MACE-MPA-0 (machine-learned potential) gives NiCuSrF₆ in C2, No. 5 a volume of the conventional unit cell (Z = 2) of 264.1 Å³.
SCAN gives GaAgY₂ in Amm2, No. 38 a volume of the conventional unit cell of 191.3 Å³ and a number of atoms in the cell of 8.
PET-OMat-S (machine-learned potential) predicts that Ga₃PAsSb in Cm, No. 8 has a unit cell volume of 595.9 Å³ and a number of atoms in the cell of 24.
r2SCAN+U predicts that ZnCoGe2O6 in P-1 has a unit-cell volume (Z = 2) of 223.4 Å³ and a volume per atom of 11.17 Å³.
vdW-DF-cx predicts that InAgSr in Imm2, No. 44 has a cell volume V (Z = 4) of 321.4 Å³ and a volume per atom of 26.78 Å³.
PBE0-1/3 predicts that AlGaSSe₂ in Cc, No. 9 has a unit-cell volume (20 atoms) of 483.9 Å³.
DFT (r2SCAN) gives rhombohedral BiI3 in R-3 a unit cell volume (hexagonal axes, 24 atoms) of 1115 Å³.
DFT (r2SCAN) gives Pt₂Pd₉Mn in P4/mmm, No. 123 a volume of the unit cell of 179.5 Å³ and a number of formula units Z of 1.
DFT-PBEsol predicts that In5As2Sb3 in R3m has a cell volume V (hexagonal axes, 30 atoms) of 960.6 Å³.
WC predicts that In₂AuBaSi in I4mm, No. 107 has a cell volume V of 245.9 Å³ and a number of formula units Z of 2.
vdW-DF2 predicts that CuRuTi₂ in Fm3̄m, No. 225 has a volume of the unit cell (Z = 4) of 248.6 Å³ and a volume per atom of 15.54 Å³.
PET-OMat-S (machine-learned potential) gives Co₆TiSi₂Ge₄ in P6̄m2, No. 187 a unit cell volume (13 atoms) of 163.2 Å³ and a volume per atom of 12.55 Å³.
DFT-PBE gives BaCa2Bi2 in Cmc21 a cell volume V of 773.6 Å³ and a number of formula units Z of 4.
r2SCAN+rVV10 predicts that HgBaSe₂ in Cmc2₁, No. 36 has a unit-cell volume of 486.6 Å³ and a number of atoms in the cell of 16.
rev-vdW-DF2 predicts that NaC₁₂ in P6/mmm, No. 191 has a cell volume V of 122.8 Å³ and a number of formula units Z of 1.
DFT (r2SCAN) predicts that CoPt2Cu in P4/mmm has a conventional cell volume of 53.57 Å³, a number of formula units Z of 1 and a volume per atom of 13.39 Å³.